DFT results

## Sr2NiNbO6 (I4/m)
r2SCAN+U results
reflectivity (450 nm): 16 %
reflectivity (550 nm): 11 %
reflectivity (633 nm): 14 %
reflectivity (650 nm): 14 %

## Y3Mg2Au3Sn (Amm2)
r2SCAN results
reflectivity (450 nm): 50 %
reflectivity (550 nm): 55 %
reflectivity (633 nm): 57 %
reflectivity (650 nm): 58 %

## SrPd4Ga2 (P4_2/mnm)
r2SCAN results
reflectivity (450 nm): 56 %
reflectivity (550 nm): 59 %
reflectivity (633 nm): 60 %
reflectivity (650 nm): 60 %

## NbV2B6 (P6/mmm)
r2SCAN results
reflectivity (450 nm): 43 %
reflectivity (550 nm): 57 %
reflectivity (633 nm): 61 %
reflectivity (650 nm): 62 %

## CaAg10In2 (Fmmm)
r2SCAN results
reflectivity (450 nm): 75 %
reflectivity (550 nm): 81 %
reflectivity (633 nm): 83 %
reflectivity (650 nm): 83 %

## Ba2Pd4SbAs3 (P-4m2)
r2SCAN results
reflectivity (450 nm): 23 %
reflectivity (550 nm): 42 %
reflectivity (633 nm): 57 %
reflectivity (650 nm): 59 %

## filled skutterudite NdFe4P12
r2SCAN results
reflectivity (450 nm): 46 %
reflectivity (550 nm): 46 %
reflectivity (633 nm): 48 %
reflectivity (650 nm): 48 %

## ordered Mg0.25Zn0.75 (Pmmn)
r2SCAN results
reflectivity (450 nm): 79 %
reflectivity (550 nm): 79 %
reflectivity (633 nm): 76 %
reflectivity (650 nm): 75 %

## PtGeTe4 (C2/m)
r2SCAN+rVV10 results
reflectivity (450 nm): 63 %
reflectivity (550 nm): 65 %
reflectivity (633 nm): 66 %
reflectivity (650 nm): 65 %

## Ba3Rh6PtB2 (R-3m)
r2SCAN results
reflectivity (450 nm): 43 %
reflectivity (550 nm): 47 %
reflectivity (633 nm): 51 %
reflectivity (650 nm): 52 %

## Mg3Au4Ga (P4/mmm)
r2SCAN results
reflectivity (450 nm): 84 %
reflectivity (550 nm): 85 %
reflectivity (633 nm): 83 %
reflectivity (650 nm): 83 %

## Mg3Ti2Al18 (Fd-3m)
r2SCAN results
reflectivity (450 nm): 71 %
reflectivity (550 nm): 69 %
reflectivity (633 nm): 68 %
reflectivity (650 nm): 70 %